DFT results

With r2SCAN+rVV10 with HSE06 band edges, we obtain for the InAs (100)/HgI<sub>2</sub> (001) interface a band offset VBM(InAs) − VBM(HgI<sub>2</sub>) of 1.76 eV and a band offset CBM(InAs) − CBM(HgI<sub>2</sub>) of 0.28 eV.

With DFT (r2SCAN), we obtain for TiRh5 (Cmmm) (-2% uniaxial strain along [001]) a frequency of the lowest Γ-point optical mode (negative values denote imaginary frequencies) of 130.9 cm-1.

Calculations on triclinic CuSO<sub>4</sub>·5H<sub>2</sub>O (P-1, triclinic) with r2SCAN+D3 yield a formation energy per atom of -1.13 eV per atom. In experiments on CuSO4·5H2O (P-1), the formation enthalpy is -2279.6 kJ/mol for CuSO4(H2O)5 (chalcanthite, 298.15 K).

With DFT (r2SCAN), we obtain for rhombohedral ZnIr<sub>2</sub>CoSc<sub>4</sub> (R-3m, rhombohedral) a mean Bader charge on scandium atoms of 1.55 e, a mean Bader charge on cobalt atoms of -0.85 e, a mean Bader charge on iridium atoms of -2.37 e and a mean Bader charge on zinc atoms of -0.63 e.